Calculated properties

| formula | space group | case | theory | result |
|---|---|---|---|---|
| lead selenite | P2<sub>1</sub>/m, No. 11 | - | r²SCAN | density-of-states mass of the electrons 0.60 mₑ; density-of-states mass of the holes 3.30 mₑ; electrons' least distance to the next band, among the states near their edge 0.42 eV; electron mass in the lightest direction 0.43 mₑ; electron mass in the heaviest direction 1.18 mₑ; distance from the electrons' edge to the other spin's 0.00 eV |
| pyrope garnet Mg<sub>3</sub>Al<sub>2</sub>Si<sub>3</sub>O<sub>12</sub> | - | Sc<sub>Mg</sub>, in the growth that favours it most | r²SCAN with HSE06 band edges | formation energy with Fermi level at valence band top (charge +1) -4.37 eV; formation energy with Fermi level at valence band top (charge -1) 8.94 eV |